First-principles data

When Ba1 Ca4 in Immm is calculated with r2SCAN meta-GGA, the total spin moment is 0.26 μB per formula unit.
We ran r²SCAN+rVV10 on potassium disilicate (K2Si2O5) in Cc and found that its total spin moment is 0.00 μB per formula unit.
We ran r2SCAN meta-GGA on KCu2(SO4)2(OH)·H2O in Cm and found that its total spin moment is 0.00 μB per formula unit.
When zirconium molybdate (ZrMo2O8) in C2/m is calculated with r²SCAN+rVV10, the total spin moment is 0.00 μB per formula unit.